First-principles data

tetragonal Ba₃EuBr₈ in No. 139 by r2SCAN+rVV10 shifted to the HSE06 gap -> onset of direct absorption at 1 per μm 4.37 eV, computed onset above band gap 0.61 eV, onset of direct absorption at 10 per μm 7.83 eV, direct absorption at 589 nm 0.00 per μm, efficiency of an ideal solar cell 0.5 μm thick by direct absorption 0.0 %
tetragonal RaHCl in No. 129 by r2SCAN+rVV10 -> electrons per atom (filled shells, H 1s) 1.7, band centre from the valence band top (filled shells, H 1s) -0.29 eV, electrons per atom (filled shells, Cl 3p) 5.8, band centre from the valence band top (filled shells, Cl 3p) -2.49 eV
tetragonal ordered TaMo₀.₅W₀.₅Co₄ in No. 115 by PBEsol (remark: doubtful: two programs disagree under PBEsol) -> reflectance at 589 nm 54.70 %, extinction coefficient at 589 nm 3.153, extinction coefficient at 193 nm 2.276
monoclinic YBi₁₅O₂₄ in No. 6 by r2SCAN+rVV10 -> density 9.08 g/cm³, energy above competing phases 37 meV/atom, cohesive energy 4.25 eV/atom
Fe4CoB2P in I4/mcm by r2SCAN -> plasma frequency 3.59 eV, rms Fermi velocity 2.42 ×10⁵ m/s, resistivity times mean free path 12.5 ×10⁻¹⁶ Ω m², lowest plasma frequency 3.29 eV, highest plasma frequency 3.72 eV, resistivity times mean free path along best axis 11.9 ×10⁻¹⁶ Ω m²
rhombohedral Ba₃(AsO₄)₂ in No. 166 by HSE06 -> net magnetic moment 0.00 μB/atom
rhombohedral BaRhPt₂Ga₄ in No. 166, Cu_Rh, 1 in 4 by r2SCAN+SOC -> density of states within about 0.4 eV of the Fermi level 0.360 states/eV per atom
hexagonal Cs₂W₃O₉(TeO₃) in No. 173 by r2SCAN+rVV10 -> density 6.62 g/cm³, energy above competing phases -14 meV/atom, cohesive energy 5.75 eV/atom
hexagonal TcIr in No. 187 by r2SCAN -> permittivity at 633 nm (ε1) 13, permittivity at 633 nm (ε2) 58
monoclinic KLi₂PaBr₈ in No. 12 by r2SCAN+rVV10 -> computed least direct gap 1.40 eV, computed band gap with spin-orbit coupling 1.24 eV
Tl2BaTe2 in R-3m by r2SCAN+rVV10 -> shear modulus 14 GPa, Young's modulus 35 GPa
Cu2SeS in P21 by HSE06 -> computed band gap 0.00 eV
monoclinic Ag₄OF₃ in No. 12 by HSE06 -> sizes of the largest moments within atomic spheres (Ag) 0.46 μB, sizes of the largest moments within atomic spheres (O) 0.43 μB
orthorhombic CoFeS₂ in No. 39 by r2SCAN -> Curie Weiss temperature -1010 K
rhombohedral ordered Cs₀.₅Na₀.₅SrCl₃ in No. 146 by r2SCAN+rVV10 -> formation energy -2.60 eV/atom
tetragonal In₂Si₂O₇ in No. 92, wavelength: 248, thickness: 2000, diameter: 80, bias: 5, gap: HSE06, bands: semilocal by AMSET (on r2SCAN's bands) -> mobility of electrons in the photodiode 73.6 cm²/(V s), mobility of holes in the photodiode 3.8 cm²/(V s)